Computed values

Task: estimate the r²SCAN+rVV10 result for SnPt2Se6 [C2/m] (at a temperature of 600 K).
Answer: frequency below which heat is carried in 100 nm grains (50%) 66 cm-1 and frequency below which heat is carried in 100 nm grains (90%) 117 cm-1